First-principles data

1. RbNi<sub>4</sub>(PO<sub>4</sub>)<sub>3</sub> (Pnnm): r2SCAN+U number of 2p electrons per oxygen atom in filled states 5.1, barycentre of the filled part of the O 2p band referenced to the valence band edge E<sub>v</sub> -3.56 eV
2. Sr<sub>2</sub>MgAg (P4/mmm): r²SCAN average QTAIM charge of Sr 1.20 e, average QTAIM charge of Mg -0.94 e, average QTAIM charge of Ag -1.46 e
3. Cs<sub>2</sub>NpI<sub>2</sub>Br<sub>4</sub> (I4/mmm): r2SCAN+rVV10 calculated band-gap energy 1.48 eV
4. Ti<sub>2</sub>Pt<sub>2</sub>NiCuAl<sub>2</sub> (P-4m2), at 5 GPa: r²SCAN V/N 13.7 Å³ per atom
5. LaNi4Sb2 (P42/mnm): r²SCAN imaginary part of the dielectric constant due to interband transitions at 3 eV 9.9, imaginary part of the dielectric constant due to interband transitions at 5 eV 9.3
6. Mg<sub>3</sub>S<sub>2</sub>Se (Cc): GLLB-SC calculated band-gap energy 5.71 eV
7. BaNi<sub>9</sub> (P-3), double counting: fixed, bands: pbesol, kelvin: 600: PBEsol+DMFT at 600 K with a fixed double counting, paramagnetic E<sub>g</sub> (DMFT, paramagnetic) 0.0 eV, DFT+DMFT mass enhancement factor 1.98, electronic specific heat coefficient γ per formula unit from dynamical mean-field theory 168.0 mJ/(mol K²), maximum single-axis long-lived local moment of the paramagnetic phase from DMFT 0.31 μB, maximum instantaneous local moment along a single axis (DMFT) 1.04 μB
8. Hf<sub>3</sub>RuN<sub>4</sub> (Cmmm): HISS calculated band-gap energy 0.00 eV